Formula; Symmetry; Functional; Result
cubic NiThO₃; Pm3̄m; r2SCAN+U+rVV10; "unit cell volume 56.15 Å³; number of formula units Z 1"
orthorhombic Ir₂PtNi; Pmmm; SG4; "unit cell volume 53.84 Å³; number of formula units Z 1; volume per atom 13.46 Å³"
zinc-blende aluminium nitride; -; HSE06; unit cell volume (8 atoms) 83.20 Å³
cubic IrPSe; P2₁3; r2SCAN; "unit cell volume 197.9 Å³; number of formula units Z 4"
cubic Cu₃In; Pm3̄m; PET-OMAD-S (machine-learned potential); unit cell volume (4 atoms) 54.56 Å³
FeSc2S4; Fd-3m; PBE; unit cell volume (56 atoms) 1155 Å³
rhombohedral CrGeF₆; R3̄; r2SCAN; unit cell volume (hexagonal axes, 24 atoms) 301.3 Å³
MgZn2O3; P3m1; PET-MAD-S 1.6 (machine-learned potential); "unit cell volume (Z = 1) 70.80 Å³; volume per atom 11.80 Å³"
orthorhombic SnSi₃Ge₄; Amm2; GFN1-xTB (tight binding); "unit cell volume 386.1 Å³; number of formula units Z 2"
monoclinic Ba₂Ga₄TeSe₇; Pm; BEEF-vdW; "unit cell volume 441.2 Å³; number of formula units Z 1"
GaAl4P5; I-4; PBE; "unit cell volume 417.3 Å³; number of formula units Z 2"
hexagonal Ti₅MoSn₃; P6₃/mcm; r2SCAN; "unit cell volume 325.8 Å³; number of atoms in the cell 18"